{"compound": "Sc2MnRu2Sn", "space_group": "P-3m1, trigonal", "method": "DFT-PBEsol", "unit cell volume [Å³]": 96.46, "number of formula units Z": 1, "volume per atom [Å³]": 16.08}
{"compound": "Ta2WSiC4", "space_group": "P3m1, trigonal", "method": "MACE-MPA-0 (machine-learned potential)", "unit cell volume [Å³]": 102.4, "number of formula units Z": 1}
{"compound": "thortveitite (Sc2Si2O7)", "method": "SevenNet-l3i5 (machine-learned potential)", "unit cell volume [Å³]": 260.2, "number of formula units Z": 2}
{"compound": "RbCsNa2SeS", "space_group": "Imm2, orthorhombic", "method": "DFT (r2SCAN)", "unit cell volume (24 atoms) [Å³]": 740.3}